DFT results

At the Boltzmann equation in r2SCAN level, monoclinic Ag2In2TeS3 (C2, #5) shows a fractional contribution of intermode tunnelling to κ_ph at T = 300 K from the phonon Boltzmann equation in r2SCAN of 11.88 %, a κ_L,max/κ_L,min (r2SCAN, 300 K) of 1.4, a r2SCAN phonon thermal conductivity κ_ph in the direction of poorest heat conduction at 300 K of 0.67 W/m·K, a mode-averaged phonon linewidth normalized by frequency at 300 K with the r2SCAN meta-GGA of 4.3 % and a κ_l,avg (300 K, phonon BTE, r2SCAN) of 0.79 W/m·K. At the r2SCAN+rVV10 with HSE06 band edges level, Im-3m Cr(100) on P4/nmm AgLaOS(001) (remark: this method failed a lab check: a barrier's change between two metals on one substrate) shows an electron Schottky barrier of 1.02 eV and a hole Schottky barrier of 1.37 eV. According to rev-vdW-DF2, HfZrTaNbSn2 (Ama2) (remark: doubtful: it includes the strain energy of another functional's geometry) has a ΔE vs. C2 order of 0.184 meV per atom. According to PET-OMAD-S (machine-learned potential), hexagonal Mg2Ag3Cd3 (P-6m2, #187) has a C44 of 38.35 GPa, a VRH Poisson's ratio of 0.290, a longitudinal sound speed in the polycrystalline material of 3.877 km s⁻¹, a polycrystalline transverse sound velocity of 2.107 km s⁻¹ and a θ_D from elastic constants of 265.3 K. According to r2SCAN+rVV10, BaSrTe2 (P4/mmm) has a G of 20.5 GPa, a tensile modulus of 51.3 GPa, a Poisson ratio of 0.25, a density ρ of 4.95 g cm⁻³, a bulk modulus (K) of 34.3 GPa and a universal anisotropic index of 1.3. At the r2SCAN+U+rVV10 level, monoclinic C4H8N2NiO6 (P21/c, #14) shows a mean N Bader volume of 18.4 Å^3, a mean H Bader volume of 4.6 Å^3, a mean Ni Bader volume of 8.7 Å^3, a mean C Bader volume of 6.5 Å^3 and a mean O Bader volume of 15.7 Å^3. According to SevenNet-l3i5 (machine-learned potential), tetragonal TiTaRuAl5 (P4/mmm, #123) has a softest optical mode frequency at q = 0 (negative if unstable) of -115.0 cm⁻¹. At the HSE06, on the structure from r2SCAN+U, of the electrons alone, at long wavelengths level, tetragonal Mn2TiO4 (P4322, #95) shows a linear birefringence of 0.007 and a refr. index of 2.138. At the r²SCAN level, rhombohedral BaAgB9O15 (R3c, #161) shows a bulk elastic modulus of 60 GPa. According to r2SCAN+rVV10 shifted to the HSE06 gap, orthorhombic SnGeTe2 (Pnma, #62) has a calculated onset–gap separation (E_onset − E_gap) of 0.39 eV, an E_onset (direct absorption, α = 10/μm) of 1.67 eV, an α_direct at λ = 589 nm of 29 per μm and a maximum theoretical PV efficiency for a 0.5-micrometer-thick absorber (direct absorption only) of 14.2 %. At the r²SCAN level, orthorhombic MgNb2S4 (Pnnm, #58) (T = 300 K) shows a single-grain lattice thermal conductivity κ_l (a axis, 100 nm grain) of 10 W/m·K, an intragranular κ_lat along the b axis (grain size 100 nm) of 2.7 W/m·K and a c-axis κ_ph within one 100 nm crystallite of 13 W/m·K. According to r²SCAN, hexagonal Y3CoGa3Sn2 (P-62m, #189) has a plasma frequency ω_p of 2.90 eV, a square root of the mean-square Fermi velocity of 4.49 ×10⁵ m/s, a product of resistivity and mean free path of 28.1 ×10⁻¹⁶ Ω m², a lowest free-carrier plasma energy of 2.86 eV, a max. plasma freq. of 2.97 eV and a best-axis ρλ of 25.4 ×10⁻¹⁶ Ω m².